Simulation summary

Within HSE06 with spin-orbit coupling, LiInGe2O6 (C2/c, monoclinic) is found to have an electron density-of-states effective mass on the n side of 0.36 m_e and a computed minimum direct gap minus fundamental gap of 0.22 eV.